Computed values

Cs2CrS2F4 (space group C2/m)
functional: r2SCAN+rVV10
net moment: 0.0 μB/atom

orthorhombic potassium niobate
functional: r2SCANh
computed band gap: 3.3 eV

ZrGeSiO6 (space group P2)
functional: MACE-MPA-0 (machine-learned potential)
volume: 19 Å³/atom

Rb6W2MoO12 (space group C2/m)
functional: DFT (r2SCAN)
density: 4.54 g/cm³
energy above competing phases: 0 meV/atom
cohesive energy: 5.20 eV/atom

Ti3NbC4 (space group Pm-3m)
functional: DFT (PBE)
density of states within about 0.4 eV of the Fermi level: 0.245 states/eV per atom

CaEu2Pt2 (space group P-3m1)
functional: DFT (PBE)
density: 8.06 g/cm³
energy above competing phases: 189 meV/atom
cohesive energy: 4.07 eV/atom
states at Fermi level: 1.08 per eV per atom

LaYO3 (lanthanum yttrium oxide) (space group R3c), temperature: 300
functional: Boltzmann equation in PET-MAD, on a structure that the potential relaxed and DFT didn't
share of the lattice thermal conductivity that is tunnelling between modes at 300 K by the Boltzmann equation in a learned potential: 4 %
share of the heat-carrying phonons' scattering that is by four-phonon collisions at 300 K by the Boltzmann equation in a learned potential: 5 %
free path beyond which half of the heat is carried at 300 K by the Boltzmann equation in a learned potential: 79.1 nm
lattice thermal conductivity along a at 300 K by the Boltzmann equation in a learned potential: 7.23 W/(m K)
lattice thermal conductivity along b at 300 K by the Boltzmann equation in a learned potential: 7.23 W/(m K)
lattice thermal conductivity along c at 300 K by the Boltzmann equation in a learned potential: 6.29 W/(m K)

IrCu (space group P4/mmm)
functional: DFT (PBEsol)
density: 16.52 g/cm³
mean distance to the nearest neighbour: 2.617 Å
lattice constant a: 2.656 Å
lattice constant c: 3.646 Å
mean distance from the Ir site to its 12 nearest neighbours: 2.630 Å

zinc-blende indium antimonide, Pb_{In}, substituted fraction x = 1/16
functional: DFT (PBE)
lattice constant a: 6.665 Å
mean distance from the doped site to its 4 nearest neighbours: 3.008 Å
change in volume per atom: 1.310 %

Cs8Hf4SbF21 (space group P3m1)
functional: DFT (r2SCAN)
electronic permittivity: 2.77
lowest optical vibration: 13 cm⁻¹
highest vibration at Γ, with the longitudinal shift: 576 cm⁻¹
largest principal refractive index: 1.85
largest principal Born charge of Hf: 10.05 e

CsBrCl2 (space group Pnma)
functional: hybrid DFT (HSE06)
computed band gap: 3.9 eV

Au2HgAs2 (space group Cmcm)
functional: r2SCAN+rVV10
density: 10.23 g/cm³
energy above competing phases: 16 meV/atom
cohesive energy: 2.90 eV/atom